First-principles data

Q: What does r2SCAN meta-GGA give for ErNi2P2 (I4/mmm)?
A: The ħω_ph at 50% of cumulative ρ(77 K) is 17 meV.

Task: estimate the PBEsol+SOC result for PbPdLa (P$\bar{6}$2m).
Answer: ħω_ph at 50% of cumulative ρ(77 K) 9.1 meV

Q: What does r2SCAN meta-GGA give for Ga$_4$MgYb (P$\bar{6}$m2)?
A: The ħω_ph at 50% of cumulative ρ(77 K) is 12 meV.

Q: What does r2SCAN meta-GGA give for Al$_4$ZrC$_4$ (P$\bar{3}$m1)?
A: The ħω_ph at 50% of cumulative ρ(77 K) is 20 meV.

Q: What does r2SCAN meta-GGA give for Pd5TlP (P4/mmm)?
A: The ħω_ph at 50% of cumulative ρ(77 K) is 10 meV.